{"formula": "K3Tl2AgI6", "sg": "No. 12", "xc": "r2SCAN+rVV10", "Tl-site V_zz [×10²¹ V/m²]": 2.69, "asymmetry parameter η of the Tl EFG tensor": 0.17, "Ag-site V_zz [×10²¹ V/m²]": -0.186, "asymmetry parameter η of the Ag EFG tensor": 0.49}